Calculations on BO$_5$PRa [P3$_2$21] with r²SCAN yield a splitting of the top two valence bands of 0.29 eV.
With r²SCAN+rVV10, we obtain for LaPmRb$_2$Se$_4$ [P2/m] a splitting of the top two valence bands of 0.00 eV.